## In2Au4La3 (C2/m)
r²SCAN results
mean Bader atomic volume of lanthanum: 22.7 Å3
mean Bader atomic volume of gold: 28.0 Å3
mean Bader atomic volume of indium: 23.3 Å3

## Ag2Pt5Ni (I4/mmm)
r²SCAN results
mean Bader atomic volume of nickel: 9.8 Å3
mean Bader atomic volume of platinum: 16.6 Å3
mean Bader atomic volume of silver: 14.7 Å3

## Ba2RhPdGe (P4/nmm)
r²SCAN results
mean Bader atomic volume of barium: 30.6 Å3
mean Bader atomic volume of rhodium: 20.3 Å3
mean Bader atomic volume of palladium: 38.8 Å3
mean Bader atomic volume of germanium: 26.4 Å3

## titanium disulfate (Ti(SO4)2) (R3)
r²SCAN results
mean Bader atomic volume of titanium: 6.9 Å3
mean Bader atomic volume of sulfur: 3.6 Å3
mean Bader atomic volume of oxygen: 15.6 Å3

## Pt6NiMg (P4/mmm)
r²SCAN results
mean Bader atomic volume of magnesium: 4.9 Å3
mean Bader atomic volume of nickel: 9.9 Å3
mean Bader atomic volume of platinum: 17.2 Å3

## PuCe2Sr3N6 (C2/m)
r²SCAN results
mean Bader atomic volume of strontium: 17.5 Å3
mean Bader atomic volume of cerium: 17.1 Å3
mean Bader atomic volume of plutonium: 17.3 Å3
mean Bader atomic volume of nitrogen: 16.5 Å3

## C15H18O3 (C2)
r²SCAN+rVV10 results
mean Bader atomic volume of carbon: 8.8 Å3
mean Bader atomic volume of hydrogen: 6.2 Å3
mean Bader atomic volume of oxygen: 15.7 Å3

## C5H7ClNO4PZn (P21/c)
r²SCAN+rVV10 results
mean Bader atomic volume of nitrogen: 13.4 Å3
mean Bader atomic volume of hydrogen: 4.7 Å3
mean Bader atomic volume of zinc: 11.0 Å3
mean Bader atomic volume of carbon: 10.6 Å3
mean Bader atomic volume of phosphorus: 2.8 Å3
mean Bader atomic volume of oxygen: 16.7 Å3